| formula | symmetry | theory | remark | result |
|---|---|---|---|---|
| Cr2SbTe6 | P-31m | MACE-MPA-0 (machine-learned potential) | not the ground state | unit cell volume (9 atoms) 259.8 Å³ |
| RhSbAs | P21/c, No. 14 | r2SCAN meta-GGA | - | volume of the unit cell (12 atoms) 236.8 Å³ |